DFT results

With r2SCAN, we obtain for La2PtZn7 [No. 115] an ε_2 at 0.5 eV excluding the intraband (Drude) term of 111, an ε_2 at 0.75 eV excluding the intraband (Drude) term of 54, an ε_2 at 1 eV excluding the intraband (Drude) term of 36, an ε_2 at 1.25 eV excluding the intraband (Drude) term of 28, an ε_2 at 1.5 eV excluding the intraband (Drude) term of 23 and an ε_2 at 2 eV excluding the intraband (Drude) term of 14.